Calculated properties

At the PBEsol level, trigonal V2Ru (P-3m1) shows a cell volume V (6 atoms) of 77.74 Å³. At the AM05 level, tetragonal SrCu2S2 (I4/mmm) shows a unit cell volume of 171.4 Å³, a number of atoms in the cell of 10 and a volume per atom of 17.14 Å³. At the r2SCAN level, cubic Rh3Pb3Sn4 (Im-3m) shows a unit cell volume (40 atoms) of 884.8 Å³. At the r2SCAN+rVV10 level, cubic Ge12Si11 (Pm-3n) shows a cell volume of 1110 Å³ and a number of atoms in the cell of 46.